formula; space group; case; functional; remark; result
Cs2RbGaO3; C2/m; -; r²SCAN; -; "Ga 4p PDOS per atom integrated over occupied states 0.8; band center ε_4p − E_VBM of occupied Ga states -2.14 eV; O 2p PDOS per atom integrated over occupied states 5.2; band center ε_2p − E_VBM of occupied O states -0.95 eV"
GaAlGe; -; thin film exposing the (110) face, about 11 Å thick (on the ordered crystal's own axes); GGA-PBEsol; -; computed energy gap 0.0 eV
a-Ge26P14Si7Te53; -; -; r²SCAN+rVV10; "a learned potential made the glass; this method failed its lab check; its conductivities tend to be low"; "κ_AF at 300 K 0.134 W/m-K; thermal diffusivity D at T = 300 K 0.107 mm²/s"
amorphous 73.4ZrO2-26.6La2O3 (mol%); -; -; r²SCAN+rVV10; a learned potential made the glass; "vibrational specific heat (harmonic, T = 500 K) 0.455 kJ/(kg K); vibrational specific heat (harmonic, T = 600 K) 0.467 kJ/(kg K)"
Ge3Ga3Sb3SeS2; P31m; +2% uniaxial strain along [11-20]; r²SCAN+D3(BJ); -; volume 26 Å^3/atom
YHf2N3; P-3m1; -; r²SCAN; -; volume 12 Å^3/atom
Bi2FeTiO6; Pm; -; HSE06; -; largest sphere-integrated Fe moment magnitude 3.27 μ_B
BPS4; I222; substitutional Ge impurity at the B site, in the growth that favours it most; r²SCAN+rVV10 with HSE06 band edges; -; formation energy with the Fermi level at midgap 1.35 eV